{"formula": "Ge3SSe3Te2", "sg": "Cm, #8", "xc": "rev-vdW-DF2", "unit cell volume [Å³]": 442.9, "number of formula units Z": 2}
{"formula": "PdSrS", "sg": "I41md, #109", "xc": "DFT-PBEsol", "unit cell volume (Z = 4) [Å³]": 251.1}